With r²SCAN+rVV10, we obtain for Ba5VN5 in C2/m a DOS at EF of 0.098 per eV per atom.

With r²SCAN, we obtain for SnGa2Mn2 in C2/m, no. 12 a DOS at EF of 0.34 per eV per atom.

Calculations on BiPd6Hf in P4/mmm, no. 123 with r²SCAN yield a DOS at EF of 0.37 per eV per atom.

With r²SCAN, we obtain for InRuMg in Cmcm, no. 63 a DOS at EF of 0.43 per eV per atom.

With r²SCAN, we obtain for Sc6Ge2PTe3 in C2/m, no. 12 a DOS at EF of 0.24 per eV per atom.

With r²SCAN, we obtain for YPd3B in P4mm a DOS at EF of 0.20 per eV per atom.

With r²SCAN, we obtain for SrCuP2 in Fmm2 a DOS at EF of 0.50 per eV per atom.

With r²SCAN, we obtain for Y4CS3 in Cmmm, no. 65 a DOS at EF of 0.26 per eV per atom.

With r²SCAN, we obtain for Al4GaMo in P6322, no. 182 a DOS at EF of 0.15 per eV per atom.

Calculations on NiMnLaGe2 in I-4m2, no. 119 with r²SCAN yield a DOS at EF of 0.36 per eV per atom.

With r²SCAN, we obtain for AuAg3Ca in I4mm, no. 107 a DOS at EF of 0.39 per eV per atom.

Calculations on Ag7Y2 in Cmcm, no. 63 with r²SCAN yield a DOS at EF of 0.65 per eV per atom.

Calculations on Ir3Te4Se2 in C2/m, no. 12 with r²SCAN yield a DOS at EF of 0.17 per eV per atom.

Calculations on Cs2LiTlBi2 in Ibam with r²SCAN+rVV10 yield a DOS at EF of 0.059 per eV per atom.

Calculations on GaCu2NiSc4 in R-3m, no. 166 with r²SCAN yield a DOS at EF of 0.71 per eV per atom.

With r²SCAN, we obtain for La2NiCu3 in Pmm2 a DOS at EF of 0.75 per eV per atom.